Computed values

crystal; space group; theory; result
LaRh2Ge2; I4/mmm; WC; unit cell volume (10 atoms) 183.9 Å³
LaSc3N4; P-43m; PBEsol; cell volume V (8 atoms) 126.4 Å³
Sr2UHfN4; P2/m; r²SCAN; "unit-cell volume 122.4 Å³; number of formula units Z 1; volume per atom 15.30 Å³"
C18H5BO2NSClF10; P-1; HSE06+D3; "cell volume (Z = 2) 963.3 Å³; volume per atom 12.35 Å³"